CAM-B3LYP predicts that a neutral vacant Y site (VY) (site 4 of 4) in YAM (Y₄Al₂O₉) (60-atom host supercell) has a theoretical energy gap between occupied and unoccupied states of 4.950 eV, a total spin moment ms of the cell of 3 Bohr magnetons and a maximum local spin moment of 0.872 Bohr magnetons.